First-principles data

| Formula | Symmetry | System | Method | Remark | Result |
|---|---|---|---|---|---|
| MnRuAs | P-62m | - | PBEsol+DMFT at 600 K with a fixed double counting, paramagnetic | - | PM-state E_gap (DMFT) 0.0 eV; maximum instantaneous local moment along a single axis (DMFT) 3.73 μB; maximum persistent local moment μ_loc (one Cartesian component, paramagnetic DMFT) 3.58 μB |
| Y2MgHfO6 | P21/c | - | r2SCAN shifted to the HSE06 gap | - | direct absorption onset at α = 1 μm⁻¹ 6.74 eV; theoretical offset of the absorption onset above the band gap 0.32 eV; direct absorption onset at α = 10 μm⁻¹ 7.04 eV; 589 nm absorption coefficient due to k-conserving transitions 0.00 per μm; ideal solar cell efficiency for a 0.5 μm thick absorber with direct absorption only 0.0 % |
| LaSc2N3 | C2/m | - | r2SCAN | - | formation enthalpy -1.9 eV/atom |
| antiperovskite K3OI | - | O vacancy (V_O), in the growth that favours it most | r2SCAN+rVV10 with HSE06 band edges | further charges may be stable | formation energy at the VBM for charge state +2 -1.41 eV; formation energy at the VBM for charge state +1 -0.82 eV; formation energy at the VBM for charge state 0 1.28 eV |
| La4CSe2S | P2/m | - | r2SCAN+rVV10 | - | nearest-neighbour bond length d(La–C) 2.73 Å; nearest-neighbour bond length d(La–S) 2.91 Å; nearest-neighbour bond length d(La–Se) 3.01 Å |
| Sr3Al3Ge2SbO14 | P321 | at 300 K | r2SCAN | - | median phonon mean free path for heat conduction 11 nm; median velocity of the phonons responsible for heat conduction 2.7 km/s; median lifetime of the phonons responsible for heat conduction 4.0 ps |
| Nb6RhC4 | Cmcm | - | r2SCAN | - | electric field gradient Vzz at Rh 9.95 ×10²¹ V/m²; asymmetry parameter of the electric field gradient at Rh 0.78 |
| SrAg2Te2 | P-3m1 | holes | HSE06 + SOC | - | maximum PF/τ at 300 K with a Seebeck coefficient of at least 100 μV/K in magnitude 5.2 ×10¹⁰ W/(m K² s) |
| Be2GeSiN4(230) surface | Pc | - | r2SCAN | may be polar | surface energy per unit area 2.4 J m-2 |
| Sr3Ag2Al4 | C2/m | - | r2SCAN | - | density of states at the Fermi energy 0.50 per eV per atom |
| V2MoFe | Fm-3m | Ru on the Fe site (Ru_Fe), 1 in 8 | optB86b-vdW | doubtful: it includes the strain energy of another functional's geometry | ΔE_sub -0.3 eV |
| ThRu2Si2(001) surface | I4/mmm | - | r2SCAN+rVV10 | - | workfunction 2.4 eV |